Compound & Space group & Case & Method & E$_{vac}$ − E$_{F}$ [eV] \\
\hline
Nb$_{5}$MoSn$_{2}$ & P$\bar{4}$m2 & (100) facet, terminated by a half layer of Nb, with Nb$_{2}$Sn beneath & DFT (r2SCAN) & 3.86 \\
Ca$_{3}$Au$_{3}$In & Pnma & (101) facet, terminated by 2 Au, with Au beneath & DFT (r2SCAN) & 3.45 \\
Li$_{2}$MgIr & P$\bar{4}$3m & (100) facet, terminated by 2 Li, with 2 Ir beneath & DFT (r2SCAN) & 3.57 \\
La3Ga & Pm-3m & (100) surface, ending in LaGa over 2 La & DFT (r2SCAN) & 2.43 \\